Calculated properties

Q: What does r2SCAN give for Hf5Sn3O (P63/mcm, #193)?
A: The permittivity at 633 nm (ε1) is 9.4 and the permittivity at 633 nm (ε2) is 20.

Q: What does r2SCAN give for Ti3Ta2C4 (C2/m, #12)?
A: The mean on site force constant (Ti) is 271 N/m, the mean on site force constant (Ta) is 318 N/m and the mean on site force constant (C) is 269 N/m.

Q: What does r2SCAN give for Sc2Fe3Ir (P63/mmc)?
A: The resistivity times mean free path along worst axis is 27.0 ×10⁻¹⁶ Ω m² and the spin polarisation of current is 15 %.

Task: estimate the r2SCAN result for SrLaPt2Ge4 (Amm2, #38).
Answer: plasma frequency 4.41 eV, rms Fermi velocity 6.61 ×10⁵ m/s, resistivity times mean free path 17.3 ×10⁻¹⁶ Ω m², lowest plasma frequency 2.46 eV, highest plasma frequency 5.33 eV and resistivity times mean free path along best axis 11.9 ×10⁻¹⁶ Ω m²

Task: estimate the r2SCAN+rVV10 result for P21/m TiS3(001) on C2/c CaAl4O7(110).
Answer: work of separation 0.43 J/m², shortest distance across 2.52 Å and interface dipole -0.63 eV

Task: estimate the rev-vdW-DF2 result for MoCoIrGe (F-43m, #216).
Answer: volume 13.5 Å³ per atom

Q: What does r2SCAN+rVV10 give for WMo2Se6 (P-6m2, #187)?
A: The distance to the next valence band is 0.21 eV.

Task: estimate the r2SCAN with HSE06 band edges result for an As dopant on a Te site (As_Te) in ternary skutterudite Co2Ge3Te3 (18f (0.05, 0.6, 0.6), growth conditions giving the lowest defect formation energy) (remark: further charges may be stable).
Answer: formation energy with Fermi level at valence band top (charge +1) 0.62 eV and formation energy with Fermi level at valence band top (charge -1) 0.74 eV

Task: estimate the r2SCAN result for Hf3Fe3Ga2Si (P-62m, #189).
Answer: bulk modulus 134 GPa

Task: estimate the r2SCAN result for Ag4ZnIn (C2/m, #12).
Answer: states at the Fermi level per eV per atom of its element (Ag 4d) 0.035, states at the Fermi level per eV per atom of its element (Zn 3d) 0.005, states at the Fermi level per eV per atom of its element (In 5s) 0.087 and states at the Fermi level per eV per atom of its element (In 5p) 0.40

Q: What does r2SCAN give for Th2CoAu (P21/m, #11)?
A: The interband ε2 (3 eV) is 12 and the interband ε2 (5 eV) is 7.2.

Q: What does r2SCAN give for NaZn3(CO3)4 (R32, #155)?
A: The mean Bader charge (Na) is 0.90 e, the mean Bader charge (Zn) is 1.49 e, the mean Bader charge (C) is 2.41 e and the mean Bader charge (O) is -1.25 e.

Q: What does DD-RSH-CAM give for a Mn dopant on a Fe site (Mn_Fe) in SrLaFeSnO6 (Pc, #7) (1 in every 4 substituted) (remark: not the ground state; doubtful)?
A: The theoretical widest gap near the Fermi level is 4.214 eV.

Q: What does r2SCAN + SOC give for electrons in HfNi3 (R-3m) (remark: The undoped crystal's own electrons and holes change the coefficient by 10 μV/K or more up to 10²¹ per cm³ at 300 K, up to 10²¹ at 600 K and up to 10²¹ at 900 K, and the second set's often at heavier doping and lower temperature too. Those values hang on the overlap, and on giving electrons and holes the same relaxation time. HSE06 gives these bands no gap)?
A: The Seebeck coefficient at 900 K (doping 1e+18 per cm³) is -5 μV/K, the Seebeck coefficient at 900 K (doping 1e+19 per cm³) is -5 μV/K, the Seebeck coefficient at 900 K (doping 1e+20 per cm³) is -6 μV/K and the Seebeck coefficient at 900 K (doping 1e+21 per cm³) is -13 μV/K.

Q: What does r2SCAN give for LaTaRu (P4/nmm, #129)?
A: The mean Bader basin volume (La) is 25.1 Å³, the mean Bader basin volume (Ta) is 17.0 Å³ and the mean Bader basin volume (Ru) is 27.3 Å³.

Task: estimate the r2SCAN+rVV10 result for ordered Cs1.5RbNa0.5As (P3m1, #156).
Answer: electron mass (in the ab plane) 0.19 m_e and electron mass (along c) 0.18 m_e

Q: What does PBEsol give for Ba3Lu2O6 (I4/mmm, #139)?
A: The density is 7.37 g/cm³ and the energy above competing phases is 15 meV/atom.

Task: estimate the HSE06 result for La4Pt2Zn3Ag3 (Fmm2, #42).
Answer: theoretical band gap 0.00 eV

Task: estimate the r2SCAN result for Mg4IrAg (C2/m, #12).
Answer: plasma frequency 5.56 eV, rms Fermi velocity 8.57 ×10⁵ m/s, resistivity times mean free path 14.1 ×10⁻¹⁶ Ω m², lowest plasma frequency 4.86 eV, highest plasma frequency 6.24 eV and resistivity times mean free path along best axis 11.7 ×10⁻¹⁶ Ω m²

Q: What does r2SCAN give for HfTaMn2Ir2Al2 (P-4m2, #115)?
A: The mean Bader charge (Hf) is 1.51 e, the mean Bader charge (Ta) is 1.14 e, the mean Bader charge (Mn) is 0.05 e, the mean Bader charge (Ir) is -2.95 e and the mean Bader charge (Al) is 1.57 e.

Task: estimate the HSE06 result for LaCoNiAs2 (I-4m2, #119) (-3% uniaxial deformation along [001]) (remark: doubtful; without LO-TO splitting).
Answer: top optical phonon 219 cm⁻¹

Q: What does r2SCAN give for Nb6Rh5Ir (Immm, #71)?
A: The states at Fermi level with spin-orbit coupling is 0.79 per eV per atom and the cohesive energy with spin-orbit coupling is 6.38 eV/atom.

Task: estimate the r2SCAN result for LiNbO3-type zinc metatitanate (R3c, #161).
Answer: rms displacement at 298 K (Zn, c) 0.093 Å, rms displacement at 298 K (Zn, perpendicular to c) 0.077 Å, rms displacement at 298 K (Ti, c) 0.062 Å, rms displacement at 298 K (Ti, perpendicular to c) 0.064 Å, rms displacement at 298 K (O, c) 0.080 Å and rms displacement at 298 K (O, perpendicular to c) 0.074 Å

Task: estimate the r2SCAN result for Mg3ZrRh2 (Amm2, #38).
Answer: wavelength (dip in reflectance) 450 nm and reflectance (dip in reflectance) 50 %

Task: estimate the LDA result for YScAg4 (C2/m, #12) (+1% biaxial strain parallel to (010)).
Answer: density of states within about 0.2 eV of the Fermi level 0.404 states/eV per atom, energy relative to the unstrained cell 1.390 meV/atom and mean in-plane stress, positive in tension 1.160 GPa

Task: estimate the r2SCAN result for YCuZnAs2 (P3m1).
Answer: rms displacement at 298 K (Y, c) 0.090 Å, rms displacement at 298 K (Y, perpendicular to c) 0.085 Å, rms displacement at 298 K (Cu, c) 0.137 Å, rms displacement at 298 K (Cu, perpendicular to c) 0.111 Å, rms displacement at 298 K (Zn, c) 0.102 Å and rms displacement at 298 K (Zn, perpendicular to c) 0.110 Å

Task: estimate the r2SCAN+rVV10 result for TaSbS4 (P2/m, #10).
Answer: unscreened plasma energy of free electrons 1.90 eV, least unscreened plasma energy over polarisations 0.72 eV, lowest plasmon 19.79 eV, plasmonic quality −ε1/ε2 at 633 nm 0.29 and sunlight absorbed by an opaque piece 61 %

Task: estimate the HSE06 + SOC result for holes in ZnInGaTe4 (I-4).
Answer: Seebeck coefficient at 300 K (doping 1e+18 per cm³) 396 μV/K, Seebeck coefficient at 300 K (doping 1e+19 per cm³) 225 μV/K, Seebeck coefficient at 300 K (doping 1e+20 per cm³) 114 μV/K and Seebeck coefficient at 300 K (doping 1e+21 per cm³) 35 μV/K

Q: What does r2SCAN+rVV10 and r2SCAN give for CuScTe2 (R3m, #160)?
A: The mean electronic permittivity is 12.84.

Task: estimate the r2SCAN shifted to the HSE06 gap result for K2LiTiP2 (Ibam).
Answer: refractive index at long wavelengths 2.44, electronic permittivity 5.96, refractive index at 589 nm 2.77, birefringence at long wavelengths 0.415, birefringence at 589 nm 0.659 and onset of direct absorption at 1 per μm 1.66 eV

Q: What does r2SCAN with HSE06 band edges give for Cl on O's site in InNbO4 (P2/c) (site 4g at 0.24 0.12 0.6, in the growth that favours it most)?
A: The formation energy with Fermi level at valence band top (charge 0) is 2.57 eV and the formation energy with Fermi level at valence band top (charge -1) is 6.99 eV.

Q: What does r2SCAN+DMFT at 600 K with a fixed double counting, paramagnetic give for FeGaGe (Fddd, #70)?
A: The paramagnet's gap by DMFT is 0.0 eV, the largest instantaneous local moment along one axis by DMFT is 1.90 μB and the lasting local moment by DMFT is 0.90 μB.